DFT results

Y3GeTe2 (C2/m) by r²SCAN+rVV10 → spectral reflectance R(λ) at 450 nm 33 %, spectral reflectance R(λ) at 550 nm 35 %, spectral reflectance R(λ) at 633 nm 35 %, spectral reflectance R(λ) at 650 nm 35 %
CaLaCu intermetallic (Cmcm) by DFT (r2SCAN) → spectral reflectance R(λ) at 450 nm 44 %, spectral reflectance R(λ) at 550 nm 60 %, spectral reflectance R(λ) at 633 nm 62 %, spectral reflectance R(λ) at 650 nm 63 %
Sc₂MgSiC (P4/mmm) by DFT (r2SCAN) → spectral reflectance R(λ) at 450 nm 49 %, spectral reflectance R(λ) at 550 nm 49 %, spectral reflectance R(λ) at 633 nm 45 %, spectral reflectance R(λ) at 650 nm 45 %
YCu₂Al intermetallic (R3̄m) by DFT (r2SCAN) → spectral reflectance R(λ) at 450 nm 45 %, spectral reflectance R(λ) at 550 nm 57 %, spectral reflectance R(λ) at 633 nm 59 %, spectral reflectance R(λ) at 650 nm 60 %
Ca2Bi (P4/nmm) by r²SCAN+rVV10 → spectral reflectance R(λ) at 450 nm 41 %, spectral reflectance R(λ) at 550 nm 35 %, spectral reflectance R(λ) at 633 nm 33 %, spectral reflectance R(λ) at 650 nm 32 %
YRhZn₂ intermetallic (Cmcm) by DFT (r2SCAN) → spectral reflectance R(λ) at 450 nm 53 %, spectral reflectance R(λ) at 550 nm 57 %, spectral reflectance R(λ) at 633 nm 64 %, spectral reflectance R(λ) at 650 nm 65 %
Tm₂ReC₂ (thulium rhenium carbide) (Pnma) by DFT (r2SCAN) → spectral reflectance R(λ) at 450 nm 43 %, spectral reflectance R(λ) at 550 nm 42 %, spectral reflectance R(λ) at 633 nm 43 %, spectral reflectance R(λ) at 650 nm 43 %
TiTa2C3 (Immm) by DFT (r2SCAN) → spectral reflectance R(λ) at 450 nm 31 %, spectral reflectance R(λ) at 550 nm 32 %, spectral reflectance R(λ) at 633 nm 43 %, spectral reflectance R(λ) at 650 nm 45 %
Pd₈As₂P (C2/m) by DFT (r2SCAN) → spectral reflectance R(λ) at 450 nm 46 %, spectral reflectance R(λ) at 550 nm 52 %, spectral reflectance R(λ) at 633 nm 57 %, spectral reflectance R(λ) at 650 nm 57 %
Hf₆PtAu intermetallic (Pm3̄) by DFT (r2SCAN) → spectral reflectance R(λ) at 450 nm 63 %, spectral reflectance R(λ) at 550 nm 69 %, spectral reflectance R(λ) at 633 nm 66 %, spectral reflectance R(λ) at 650 nm 65 %
BaCuMgSe₃ (barium copper magnesium selenide) (Cmcm) by DFT (r2SCAN) → spectral reflectance R(λ) at 450 nm 17 %, spectral reflectance R(λ) at 550 nm 13 %, spectral reflectance R(λ) at 633 nm 8 %, spectral reflectance R(λ) at 650 nm 8 %
BaYNi₂P₂ (barium yttrium nickel phosphide) (P3̄m1) by DFT (r2SCAN) → spectral reflectance R(λ) at 450 nm 30 %, spectral reflectance R(λ) at 550 nm 35 %, spectral reflectance R(λ) at 633 nm 52 %, spectral reflectance R(λ) at 650 nm 53 %
Ni₈PtP₂ (nickel platinum phosphide) (Cm) by DFT (r2SCAN) → spectral reflectance R(λ) at 450 nm 52 %, spectral reflectance R(λ) at 550 nm 57 %, spectral reflectance R(λ) at 633 nm 61 %, spectral reflectance R(λ) at 650 nm 62 %
CaLa4Au5 (P4/mmm) by DFT (r2SCAN) → spectral reflectance R(λ) at 450 nm 42 %, spectral reflectance R(λ) at 550 nm 67 %, spectral reflectance R(λ) at 633 nm 60 %, spectral reflectance R(λ) at 650 nm 60 %
CaTaRh₂ intermetallic (P4/mmm) by DFT (r2SCAN) → spectral reflectance R(λ) at 450 nm 50 %, spectral reflectance R(λ) at 550 nm 45 %, spectral reflectance R(λ) at 633 nm 43 %, spectral reflectance R(λ) at 650 nm 44 %
La8Au2Si (C2/m) by DFT (r2SCAN) → spectral reflectance R(λ) at 450 nm 60 %, spectral reflectance R(λ) at 550 nm 65 %, spectral reflectance R(λ) at 633 nm 65 %, spectral reflectance R(λ) at 650 nm 65 %
Ni₂RhTe₆ (nickel rhodium telluride) (P3̄1m) by r²SCAN+rVV10 → spectral reflectance R(λ) at 450 nm 58 %, spectral reflectance R(λ) at 550 nm 60 %, spectral reflectance R(λ) at 633 nm 61 %, spectral reflectance R(λ) at 650 nm 61 %
Zr₅Pt intermetallic (Cm) by DFT (r2SCAN) → spectral reflectance R(λ) at 450 nm 57 %, spectral reflectance R(λ) at 550 nm 58 %, spectral reflectance R(λ) at 633 nm 58 %, spectral reflectance R(λ) at 650 nm 59 %
YAu₂ intermetallic (I4/mmm) by DFT (r2SCAN) → spectral reflectance R(λ) at 450 nm 43 %, spectral reflectance R(λ) at 550 nm 57 %, spectral reflectance R(λ) at 633 nm 54 %, spectral reflectance R(λ) at 650 nm 55 %
ZrTa₃B₄ (zirconium tantalum boride) (Pmm2) by DFT (r2SCAN) → spectral reflectance R(λ) at 450 nm 44 %, spectral reflectance R(λ) at 550 nm 47 %, spectral reflectance R(λ) at 633 nm 53 %, spectral reflectance R(λ) at 650 nm 54 %
La₂Cu₃Al₅ intermetallic (Ibam) by DFT (r2SCAN) → spectral reflectance R(λ) at 450 nm 55 %, spectral reflectance R(λ) at 550 nm 51 %, spectral reflectance R(λ) at 633 nm 51 %, spectral reflectance R(λ) at 650 nm 50 %
NdCoSi₃ (neodymium cobalt silicide) (I4mm) by DFT (r2SCAN) → spectral reflectance R(λ) at 450 nm 53 %, spectral reflectance R(λ) at 550 nm 55 %, spectral reflectance R(λ) at 633 nm 57 %, spectral reflectance R(λ) at 650 nm 57 %
CrZn₈ intermetallic (I4/mmm) by DFT (r2SCAN) → spectral reflectance R(λ) at 450 nm 67 %, spectral reflectance R(λ) at 550 nm 72 %, spectral reflectance R(λ) at 633 nm 72 %, spectral reflectance R(λ) at 650 nm 73 %
Sc₃Ga₄ intermetallic (I4/mmm) by DFT (r2SCAN) → spectral reflectance R(λ) at 450 nm 50 %, spectral reflectance R(λ) at 550 nm 47 %, spectral reflectance R(λ) at 633 nm 48 %, spectral reflectance R(λ) at 650 nm 49 %
La₂Mg₄RhAu intermetallic (Amm2) by DFT (r2SCAN) → spectral reflectance R(λ) at 450 nm 58 %, spectral reflectance R(λ) at 550 nm 59 %, spectral reflectance R(λ) at 633 nm 58 %, spectral reflectance R(λ) at 650 nm 58 %
BaC₈ (barium carbide) (Fddd) by DFT (r2SCAN) → spectral reflectance R(λ) at 450 nm 52 %, spectral reflectance R(λ) at 550 nm 58 %, spectral reflectance R(λ) at 633 nm 61 %, spectral reflectance R(λ) at 650 nm 62 %
MgPd₂CuH (magnesium palladium copper hydride) (P4/mmm) by DFT (r2SCAN) → spectral reflectance R(λ) at 450 nm 61 %, spectral reflectance R(λ) at 550 nm 64 %, spectral reflectance R(λ) at 633 nm 61 %, spectral reflectance R(λ) at 650 nm 62 %
VRhIrPt intermetallic (Pmmm) by DFT (r2SCAN) → spectral reflectance R(λ) at 450 nm 71 %, spectral reflectance R(λ) at 550 nm 70 %, spectral reflectance R(λ) at 633 nm 68 %, spectral reflectance R(λ) at 650 nm 68 %
MgCu₂As₂ (magnesium copper arsenide) (I4/mmm) by DFT (r2SCAN) → spectral reflectance R(λ) at 450 nm 43 %, spectral reflectance R(λ) at 550 nm 41 %, spectral reflectance R(λ) at 633 nm 53 %, spectral reflectance R(λ) at 650 nm 55 %
Sr₂AgZn intermetallic (P4/mmm) by DFT (r2SCAN) → spectral reflectance R(λ) at 450 nm 48 %, spectral reflectance R(λ) at 550 nm 43 %, spectral reflectance R(λ) at 633 nm 58 %, spectral reflectance R(λ) at 650 nm 60 %
HfCu₂Zn intermetallic (P6₃/mmc) by DFT (r2SCAN) → spectral reflectance R(λ) at 450 nm 47 %, spectral reflectance R(λ) at 550 nm 45 %, spectral reflectance R(λ) at 633 nm 41 %, spectral reflectance R(λ) at 650 nm 41 %
Cu₃Se₂ (copper selenide) (R3m) by DFT (r2SCAN) → spectral reflectance R(λ) at 450 nm 21 %, spectral reflectance R(λ) at 550 nm 23 %, spectral reflectance R(λ) at 633 nm 15 %, spectral reflectance R(λ) at 650 nm 13 %